At the r2SCAN meta-GGA level, Li2ZrP2 (space group P-3m1) shows a colour CIELAB (L*) of 73, a colour CIELAB (a*) of -7, a colour CIELAB (b*) of 22 and a colour CIELAB (C*) of 23. According to r2SCAN meta-GGA, tetragonal NiRuAl2 (space group P4/mmm, no. 123) has a colour CIELAB (L*) of 78, a colour CIELAB (a*) of 0.00, a colour CIELAB (b*) of 8 and a colour CIELAB (C*) of 8. At the r2SCAN meta-GGA level, tetragonal La3Cu2In (space group P4/mmm, no. 123) shows a colour CIELAB (L*) of 80, a colour CIELAB (a*) of -5, a colour CIELAB (b*) of 3 and a colour CIELAB (C*) of 6. According to r2SCAN meta-GGA, orthorhombic Ca2Pt4Al3 (space group Cmce, no. 64) has a colour CIELAB (L*) of 80, a colour CIELAB (a*) of 1, a colour CIELAB (b*) of 8 and a colour CIELAB (C*) of 8.